Calculated properties

compound; space group; system; method; remark; result
Sr2SeS; P4/mmm; holes; HSE06 with spin–orbit coupling; -; "maximum PF/τ at 300 K 6.3 ×10¹⁰ W/(m K² s); maximum PF/τ at 600 K 21 ×10¹⁰ W/(m K² s); maximum PF/τ at 900 K 43 ×10¹⁰ W/(m K² s)"
orthorhombic ZrSe5; Cmcm, no. 63; holes; HSE06 with spin–orbit coupling; -; "maximum PF/τ at 300 K 13 ×10¹⁰ W/(m K² s); maximum PF/τ at 600 K 26 ×10¹⁰ W/(m K² s); maximum PF/τ at 900 K 47 ×10¹⁰ W/(m K² s)"
tetragonal NaCuSe; P4/nmm, no. 129; electrons; HSE06 with spin–orbit coupling; -; "maximum PF/τ at 300 K 1.5 ×10¹⁰ W/(m K² s); maximum PF/τ at 600 K 4.2 ×10¹⁰ W/(m K² s); maximum PF/τ at 900 K 7.6 ×10¹⁰ W/(m K² s)"
triclinic Na6Be8O11; P-1, no. 2; electrons; r2SCAN with spin–orbit coupling; -; "maximum PF/τ at 300 K 3.2 ×10¹⁰ W/(m K² s); maximum PF/τ at 600 K 8.6 ×10¹⁰ W/(m K² s); maximum PF/τ at 900 K 15 ×10¹⁰ W/(m K² s)"
rhombohedral MgCdSe2; R3m, no. 160; electrons; HSE06 with spin–orbit coupling; -; "maximum PF/τ at 300 K 1.6 ×10¹⁰ W/(m K² s); maximum PF/τ at 600 K 4.4 ×10¹⁰ W/(m K² s); maximum PF/τ at 900 K 8.0 ×10¹⁰ W/(m K² s)"
Ag2ZnSnTe3S; Cm; electrons; r2SCAN with spin–orbit coupling; The undoped crystal's own electrons and holes change the coefficient by 10 μV/K or more up to 10¹⁸ per cm³ at 300 K, up to 10¹⁹ at 600 K and up to 10²⁰ at 900 K, and the second set's often at heavier doping and lower temperature too. Those values hang on the gap, and on giving electrons and holes the same relaxation time. r2SCAN usually makes a gap too narrow. HSE06 gives these bands a gap of 0.39 eV; "maximum PF/τ at 300 K 3.7 ×10¹⁰ W/(m K² s); maximum PF/τ at 600 K 12 ×10¹⁰ W/(m K² s); maximum PF/τ at 900 K 23 ×10¹⁰ W/(m K² s)"
rhombohedral AgTaF6; R-3, no. 148; holes; r2SCAN with spin–orbit coupling; The holes are so heavy that they may hop rather than move in bands, which the calculation assumes; "maximum PF/τ at 300 K 18 ×10¹⁰ W/(m K² s); maximum PF/τ at 600 K 15 ×10¹⁰ W/(m K² s); maximum PF/τ at 900 K 11 ×10¹⁰ W/(m K² s)"
Zr2TlC MAX phase; -; holes; HSE06 with spin–orbit coupling; -; "maximum PF/τ at 600 K 3.2 ×10¹⁰ W/(m K² s); maximum PF/τ at 900 K 5.6 ×10¹⁰ W/(m K² s)"
monoclinic La2MgPtO6; P21/c, no. 14; electrons; HSE06 with spin–orbit coupling; -; "maximum PF/τ at 300 K 15 ×10¹⁰ W/(m K² s); maximum PF/τ at 600 K 30 ×10¹⁰ W/(m K² s); maximum PF/τ at 900 K 35 ×10¹⁰ W/(m K² s)"
LaGaOS2; Pbcm; electrons; HSE06 with spin–orbit coupling; -; peak relaxation-time-normalized power factor at 600 K with S at least 100 μV K⁻¹ in absolute value 10 ×10¹⁰ W/(m K² s)
monoclinic TiGeO4; P21/c, no. 14; holes; HSE06 with spin–orbit coupling; -; "maximum PF/τ at 300 K 5.3 ×10¹⁰ W/(m K² s); maximum PF/τ at 600 K 14 ×10¹⁰ W/(m K² s); maximum PF/τ at 900 K 24 ×10¹⁰ W/(m K² s)"
trirutile Li2TiF6; -; electrons; r2SCAN with spin–orbit coupling; The electrons are so heavy that they may hop rather than move in bands, which the calculation assumes; "maximum PF/τ at 300 K 3.5 ×10¹⁰ W/(m K² s); maximum PF/τ at 600 K 2.5 ×10¹⁰ W/(m K² s); maximum PF/τ at 900 K 1.9 ×10¹⁰ W/(m K² s)"